DFT results

r2SCAN+U gives ZnMn₂MoO₆ (R3) a unit cell volume (hexagonal axes, 30 atoms) of 336.9 Å³ and a volume per atom of 11.23 Å³. rSCAN predicts that MgCd₂Se₃ (P6₃mc) has a unit cell volume of 335.7 Å³, a number of atoms in the cell of 12 and a volume per atom of 27.98 Å³. PET-OMAD-S+D3(BJ) (machine-learned potential) gives barium disulfide (C2/c) a unit cell volume of 326.8 Å³, a number of atoms in the cell of 12 and a volume per atom of 27.23 Å³. PET-MAD-S 1.6 (machine-learned potential) predicts that InAl₃As₂SbP (Pm) has a unit cell volume of 201.3 Å³, a number of formula units Z of 1 and a volume per atom of 25.17 Å³. LDA gives InPbSi (P63/mmc) a unit cell volume of 138.3 Å³ and a number of formula units Z of 2. PBEsol predicts that InGa₂SbAs₂ (Cm) has a unit cell volume of 316.4 Å³ and a number of atoms in the cell of 12. r2SCAN predicts that Li₂CoMnS₄ (I-4) has a unit cell volume (Z = 2) of 311.5 Å³. PBEsol gives GaScO₃ (R3m) a unit cell volume (hexagonal axes, 15 atoms) of 173.5 Å³ and a volume per atom of 11.57 Å³. PBEsol gives Sn₂Si₄C₃Ge₃ (Pmm2) a unit cell volume of 205.7 Å³, a number of atoms in the cell of 12 and a volume per atom of 17.14 Å³. PBEsol predicts that Ba8SbAs3 (Amm2) has a unit cell volume (24 atoms) of 889.6 Å³ and a volume per atom of 37.07 Å³. MACE-MPA-0 (machine-learned potential) predicts that NaLa₂RbTe₄ (P2/m) has a unit cell volume of 315.6 Å³ and a number of formula units Z of 1. PBEsol gives CsGdCdSe₃ (Cmcm) a unit cell volume (24 atoms) of 744.0 Å³. r2SCAN predicts that InB₃O₆ (C2) has a unit cell volume (Z = 2) of 240.0 Å³. PBEsol gives Ta₃V₇Si₆ (P-62m) a unit cell volume of 218.6 Å³, a number of atoms in the cell of 16 and a volume per atom of 13.66 Å³. PBEsol predicts that BaSrHf₂O₆ (R3) has a unit cell volume (hexagonal axes) of 454.5 Å³, a number of formula units Z of 3 and a volume per atom of 15.15 Å³. r2SCAN gives Mg2As2O7 (C2/c) a unit cell volume (Z = 4) of 537.7 Å³. r2SCAN+rVV10 gives GeAs₂Te₄ (R3m) a unit cell volume (hexagonal axes) of 583.0 Å³, a number of atoms in the cell of 21 and a volume per atom of 27.76 Å³. SCAN+rVV10 predicts that magnesium oxide (P4₂/mnm) has a unit cell volume (Z = 4) of 97.31 Å³. SCAN gives PbCdSn2Te4 (P2/m) a unit cell volume of 250.1 Å³ and a number of atoms in the cell of 8. PBE gives HgZnSeTe (R3m) a unit cell volume (hexagonal axes) of 360.8 Å³ and a number of formula units Z of 3. r2SCAN+rVV10 gives LaB₂O₄Cl (P-1) a unit cell volume of 213.6 Å³ and a number of atoms in the cell of 16. r2SCAN predicts that AcGaHfO₅ (C2/c) has a unit cell volume (Z = 4) of 459.8 Å³ and a volume per atom of 14.37 Å³. r2SCAN predicts that CmS₂ (P2₁/c) has a unit cell volume of 256.0 Å³ and a number of atoms in the cell of 12. EAM (force field) gives Fe₆PtNi (P4/mmm) (remark: doubtful: it relaxed to a cell whose proportions differ from the given one's by over 8%) a unit cell volume of 92.24 Å³ and a number of formula units Z of 1.